First-principles data

r2SCAN with spin–orbit coupling gives Ir5Rh2Mn in I4/mmm an orbital moments (spins along c, Mn) of 0.077 μB and an orbital moments (spins along a, Mn) of 0.095 μB.

r2SCAN with spin–orbit coupling gives CrCdKF6 in P-31c an orbital moments (spins along c, Cr) of -0.026 μB and an orbital moments (spins along [1 −1 0], Cr) of -0.026 μB.